Calculated properties

Ga2Se4Sn (space group No. 66), p-type carriers | HSE06+SOC | maximum power factor per unit relaxation time (PF/τ) for Seebeck magnitudes ≥ 100 μV/K at 300 K: 5.7 ×10¹⁰ W/(m K² s)
AsCdSbSn (space group No. 24), mobile electrons | HSE06+SOC | maximum PF/τ at 300 K: 0.93 ×10¹⁰ W/(m K² s) | maximum PF/τ at 600 K: 5.0 ×10¹⁰ W/(m K² s) | maximum PF/τ at 900 K: 12 ×10¹⁰ W/(m K² s)